revPBE gives alpha-NaVO3 a cell volume V of 631.6 Å³ and a number of atoms in the cell of 40.

PBEsol+D3(BJ) predicts that SiSn [Cm] has a cell volume V of 312.3 Å³ and a number of formula units Z of 6.

rVV10 gives trigonal TaMoSe2Te2 [No. 156] a cell volume V (6 atoms) of 148.7 Å³.

PET-OMat-S (machine-learned potential) gives CdCrTe2 [Cm] (remark: not the ground state; doubtful) a cell volume V of 265.3 Å³ and a number of atoms in the cell of 8.